First-principles data

## CaTe(100)/ferroelectric orthorhombic ZrO2(100) stack
r2SCAN+rVV10 results
ideal work of separation: 0.632 J m-2
shortest nearest-neighbour distance across the interface: 2.33 Å
interface dipole: -0.433 eV

## KSrNpCl6 (space group P-31c)
r2SCAN+U results
formation energy relative to the convex hull: 63 meV per atom
ρ: 3.10 g cm⁻³

## Nd5Ge3C (space group P63/mcm)
r2SCAN meta-GGA results
volume-specific absorption cross-section σ_abs/V of a small sphere in H₂O (400–700 nm): 15 μm²/μm³
volume-specific absorption cross-section σ_abs/V of a small sphere in H₂O (700–1350 nm): 6.5 μm²/μm³

## Cs2AmNb2O7 (space group Cmcm)
r2SCAN meta-GGA results
abs(C_Q) for Nb: 61.4 MHz
highest zero-field quadrupole resonance frequency of the Nb nuclei: 10.2 MHz

## ScSiTe3 (space group P-1)
HSE06 hybrid DFT results
theoretical direct band gap: 2.12 eV
theoretical band gap with SOC: 1.31 eV

## Pt4CuAuIn2 (space group P4/nmm), superlattice period 2 + 2
SevenNet-l3i5 (machine-learned potential) results
Hill-averaged shear modulus G_H: 36.15 GPa
VRH Young's modulus: 101.2 GPa
ν (Hill average): 0.400
aggregate compressional wave velocity V_P: 3.693 km/s
transverse sound velocity v_t of the polycrystalline aggregate: 1.507 km/s
Debye temperature derived from elastic moduli: 199.2 K

## delafossite CuScO2 (space group R-3m), neutral copper vacancy, under copper-rich conditions
r2SCAN meta-GGA results
defect formation enthalpy ΔH_f: 1.23 eV

## CaFeOTe (space group P21/m), -2% biaxial strain in the (001) plane
DFT (PBEsol) results
magnetic moment per atom: 0.00 μB per atom

## Cd3Hg2SeTe4 (space group R3m), -2.4% biaxial strain in the (10-10) plane
HSE06 hybrid DFT results
theoretical E_g: 0.60 eV

## Hf2Al (space group P63/mmc)
r2SCAN meta-GGA results
imaginary part of the interband dielectric function at 0.5 eV: 30
imaginary part of the interband dielectric function at 0.75 eV: 18
imaginary part of the interband dielectric function at 1 eV: 23
imaginary part of the interband dielectric function at 1.25 eV: 28
imaginary part of the interband dielectric function at 1.5 eV: 24
imaginary part of the interband dielectric function at 2 eV: 16

## BaMg5Au2 (space group Immm)
r2SCAN meta-GGA results
shear modulus: 20.1 GPa
tensile modulus: 52.2 GPa
negative ratio of transverse to axial strain: 0.30
ρ: 5.46 g cm⁻³
bulk modulus under hydrostatic loading: 43.0 GPa
elastic anisotropy index Aᵁ: 0.47

## Ca4P2Te (space group I-42d), electrons
r2SCAN with spin–orbit coupling results
Seebeck coefficient at 300 K and a carrier concentration of 1e+18 cm⁻³: -695 uV/K
Seebeck coefficient at 300 K and a carrier concentration of 1e+19 cm⁻³: -497 uV/K
Seebeck coefficient at 300 K and a carrier concentration of 1e+20 cm⁻³: -302 uV/K
Seebeck coefficient at 300 K and a carrier concentration of 1e+21 cm⁻³: -128 uV/K

## LaVO4 (space group P21/c), oxygen vacancy, Wyckoff 4e, x = 0.39, y = 0.22, z = 0.12
HSE06 hybrid DFT results
remark: further charges may be stable
(2+/1+) charge transition level above the VBM: 3.11 eV
(2+/1+) charge transition level below the CBM: 2.04 eV

## Co3CuN (space group Pm-3m)
r2SCAN with spin–orbit coupling results
m_orb(Co) for M ∥ a: 0.049 Bohr magnetons
m_orb(Cu) for M ∥ a: 0.004 Bohr magnetons
m_orb(N) for M ∥ a: 0.003 Bohr magnetons

## Pb2SnCl8 (space group C2/m)
r2SCAN+rVV10 results
electron effective mass: 1.10 m_0

## MnGaBO5 (space group P21/c)
r2SCAN+U results
atomic volume: 8.9 Å3/atom